## Cd2SSe [No. 156]
Stillinger-Weber (force field) results
unit cell volume (4 atoms): 104.9 Å³

## TiCr2 [P6/mmm]
r2SCAN results
unit cell volume: 46.74 Å³
number of atoms in the cell: 3
volume per atom: 15.58 Å³

## LaAu [Pnma]
optB86b-vdW results
unit cell volume: 216.3 Å³
number of atoms in the cell: 8

## Cd7ZnTe8 [P3m1]
r2SCAN results
unit cell volume (16 atoms): 551.0 Å³

## Na2PrIO6 [No. 14]
r2SCAN results
unit cell volume (20 atoms): 267.4 Å³

## ZrNi2Si2 (zirconium nickel silicide) [No. 139]
MACE-MPA-0 (machine-learned potential) results
unit cell volume: 137.5 Å³
number of formula units Z: 2

## Pd2Si (palladium silicide) [No. 225]
HISS results
unit cell volume: 181.5 Å³
number of formula units Z: 4

## Ca2Cd3ZnO6 (calcium cadmium zinc oxide) [No. 5]
PBEsol results
unit cell volume: 459.2 Å³
number of formula units Z: 2

## K2Te (potassium telluride) [No. 225]
r2SCANh results
unit cell volume (12 atoms): 547.2 Å³

## HgCd3Te4 [I-42m]
LDA results
unit cell volume (16 atoms): 523.4 Å³

## PtPd5Si3 (platinum palladium silicide) [No. 38]
MACE-MPA-0 (machine-learned potential) results
unit cell volume: 262.1 Å³
number of formula units Z: 2

## Ru3AlSi2 (ruthenium aluminum silicide) [No. 51]
r2SCAN results
unit cell volume (12 atoms): 151.6 Å³

## W3Mo [P-1]
PET-OMAD-S (machine-learned potential) results
unit cell volume: 124.9 Å³
number of formula units Z: 2

## La3ScO6 (lanthanum scandium oxide) [No. 148]
HSE06 results
unit cell volume (hexagonal axes, 60 atoms): 984.6 Å³

## CrB-type YSi [No. 63]
r2SCAN results
unit cell volume (Z = 4): 173.8 Å³

## C5H10N2S2 [C2/c]
r2SCAN+D4 results
unit cell volume: 677.2 Å³
number of atoms in the cell: 76

## Mg3ZrIr4 intermetallic [No. 229]
r2SCAN results
unit cell volume: 247.8 Å³
number of atoms in the cell: 16

## MgFeMo2O8 (magnesium iron molybdenum oxide) [No. 1]
r2SCAN+U results
unit cell volume: 155.2 Å³
number of formula units Z: 1

## GaAl3N4 (gallium aluminum nitride) [No. 156]
LDA results
unit cell volume: 83.02 Å³
number of formula units Z: 1

## Sr2AgSn intermetallic [No. 123]
r2SCAN results
unit cell volume (Z = 1): 124.7 Å³

## cubic InN
SevenNet-l3i5+D3(BJ) (machine-learned potential) results
unit cell volume: 126.8 Å³
number of formula units Z: 4

## Ag3SbS4 [No. 31]
r2SCAN results
unit cell volume: 387.4 Å³
number of formula units Z: 2
volume per atom: 24.21 Å³

## GeSe [No. 44]
rev-vdW-DF2 results
unit cell volume (4 atoms): 92.16 Å³

## Pb2SnSTe2 [No. 156]
HISS results
unit cell volume: 186.5 Å³
number of atoms in the cell: 6